Simulation summary

We ran r²SCAN on CsCN (Pmmn) and found that its conventional cell volume (Z = 2) is 188.8 Å³ and its volume per atom is 31.47 Å³.

We ran r²SCAN on AlNi4Ti3 (P4/mmm) and found that its conventional cell volume is 103.9 Å³ and its number of formula units Z is 1.

We ran SevenNet-l3i5 (machine-learned potential) on MoWC (I-4m2) and found that its conventional cell volume (12 atoms) is 151.8 Å³ and its volume per atom is 12.65 Å³.

We ran r2SCAN+rVV10 on WMo3S4Se4 (P1) and found that its conventional cell volume (12 atoms) is 232.6 Å³.

When cotunnite-type BaH2 is calculated with r2SCAN+rVV10, the conventional cell volume (Z = 4) is 217.9 Å³.

When In2Zn2BaN4 (C2/m) is calculated with r²SCAN, the conventional cell volume is 266.9 Å³ and the number of formula units Z is 2.

We ran r²SCAN on SnPdK2Se4 (I4/mcm) and found that its conventional cell volume is 893.4 Å³ and its number of atoms in the cell is 32.

We ran r²SCAN on MoTaTi2C4 (I-4m2) and found that its conventional cell volume is 166.4 Å³ and its number of formula units Z is 2.

We ran GGA-PBEsol on Cu2Ti (Cmcm) and found that its conventional cell volume is 154.1 Å³, its number of formula units Z is 4 and its volume per atom is 12.84 Å³.

We ran GGA-PBE on FeIr2Ni4Ge (P4/mmm) and found that its conventional cell volume (Z = 1) is 99.30 Å³.

When Ru4TaTi (F-43m) is calculated with GGA-PBE, the conventional cell volume (Z = 4) is 370.4 Å³.

We ran MACE-MPA-0 (machine-learned potential) on antiperovskite SnCa3O and found that its conventional cell volume is 115.5 Å³ and its number of formula units Z is 1.

We ran r²SCAN on PmPd2Bi (Fm-3m) and found that its conventional cell volume is 340.2 Å³ and its number of atoms in the cell is 16.

When SrCu2Sb2 (P4/nmm) is calculated with GGA-PBEsol, the conventional cell volume (Z = 2) is 218.4 Å³ and the volume per atom is 21.84 Å³.

When PoGa2Te4 (I4/m) is calculated with r2SCAN+D3(BJ), the conventional cell volume (Z = 2) is 449.7 Å³.

We ran r2SCAN+U on V5Rb2O10 (P1) and found that its conventional cell volume is 251.8 Å³ and its number of atoms in the cell is 17.

When HfGeO4 (P-4m2) is calculated with MACE-MPA-0 (machine-learned potential), the conventional cell volume (6 atoms) is 64.71 Å³.

When AlNbN2 (P3m1) is calculated with HISS+SOC, the conventional cell volume (Z = 1) is 46.95 Å³ and the volume per atom is 11.74 Å³.

When NbZrPb2O6 (P4/mmm) is calculated with GGA-PBEsol, the conventional cell volume is 137.0 Å³ and the number of formula units Z is 1.

When GaPdMg (P21/c) is calculated with HISS, the conventional cell volume is 207.5 Å³ and the number of formula units Z is 4.

When hexagonal Bi2Ge2Te5 (P-3m1) is calculated with r2SCAN+D4, the conventional cell volume (9 atoms) is 282.5 Å³.

When paramontroseite VO2 (Pnma) is calculated with r²SCAN, the conventional cell volume (12 atoms) is 126.6 Å³.

When InAgIrZr (F-43m) is calculated with TM, the conventional cell volume is 286.3 Å³, the number of atoms in the cell is 16 and the volume per atom is 17.90 Å³.

We ran GGA-PBE on alpha-WO3 (P4/nmm) and found that its conventional cell volume is 114.7 Å³, its number of atoms in the cell is 8 and its volume per atom is 14.34 Å³.

When RbTlSe (R3m) is calculated with GGA-PBEsol, the conventional cell volume (hexagonal axes, Z = 3) is 324.2 Å³ and the volume per atom is 36.02 Å³.

We ran r²SCAN on PbMgLa (P-62m) and found that its conventional cell volume is 265.6 Å³, its number of formula units Z is 3 and its volume per atom is 29.51 Å³.

We ran r²SCAN on RbTe2O6 (P63mc) and found that its conventional cell volume (Z = 4) is 532.1 Å³.

When CrNb5 (P4/mmm) is calculated with r²SCAN, the conventional cell volume (Z = 1) is 101.5 Å³ and the volume per atom is 16.92 Å³.

When Mg2GeSiN4 (Pc) is calculated with SevenNet-0 (machine-learned potential), the conventional cell volume (16 atoms) is 183.1 Å³.

We ran PET-OMat-S (machine-learned potential) on In4Ga3P5Bi2 (R3m) and found that its conventional cell volume (hexagonal axes) is 934.0 Å³, its number of formula units Z is 3 and its volume per atom is 22.24 Å³.

When FeCr2 (Fmmm) is calculated with PET-OMat-S (machine-learned potential), the conventional cell volume is 137.3 Å³ and the number of formula units Z is 4.

When CrB-type NiB is calculated with r²SCAN, the conventional cell volume (Z = 4) is 63.20 Å³.